- CuGa5In in P4/mmm: r²SCAN distance to the convex hull 141 meV atom⁻¹, cohesive energy 2.83 eV per atom, density of states at the Fermi level 0.39 per eV per atom, band-structure Sommerfeld coefficient γ_band 6.44 mJ/(mol K²), density 6.77 g/cm³
- Pb3(PO4)2 in C2/c: r²SCAN S_vib(50 K) 57 J/(mol K), S_vib(100 K) 133 J/(mol K), S_vib(200 K) 247 J/(mol K), S_vib(298 K) 334 J/(mol K), S_vib(600 K) 519 J/(mol K), S_vib(1000 K) 672 J/(mol K); vs experiment: standard entropy = 353.1 J/(mol K) (single crystal, 298 K)
- AgNb3 in Pm-3n: PBEsol+DMFT electronic specific heat coefficient 22.424 mJ/(mol K²)
- LaPdGa2 in Cmmm: r²SCAN distance to the convex hull 30 meV atom⁻¹, cohesive energy 4.25 eV per atom, density of states at the Fermi level 0.53 per eV per atom, band-structure Sommerfeld coefficient γ_band 5.00 mJ/(mol K²), density 7.48 g/cm³